Simulation summary

formula & space group & system & theory & remark & result \\
\hline
SrAl2Te4 & #66 & - & r2SCAN+rVV10 & - & Vzz(Sr) 2.04 ×10²¹ V/m²; Sr-site field-gradient asymmetry parameter 0.55; size of the Sr NMR quadrupolar coupling CQ 15.0 MHz; highest nuclear quadrupole resonance frequency of strontium 2.44 MHz; Vzz(Al) -0.39 ×10²¹ V/m²; Al-site field-gradient asymmetry parameter 0.47 \\
BaNi3As2 & #12 & - & r2SCAN & - & formation energy per atom -0.6 eV/atom \\
cubic GaAs(110)/orthorhombic RuAs2(010) interface & - & - & r2SCAN+rVV10 with HSE06 band edges & - & Ev(GaAs) - Ev(RuAs2) 0.73 eV; Ec(GaAs) - Ec(RuAs2) 1.04 eV \\
Sc2SeS2 & #71 & Sc-site vacancy, in the growth that favours it most & r2SCAN with HSE06 band edges & further charges may be stable & defect formation energy at mid-gap 2.15 eV \\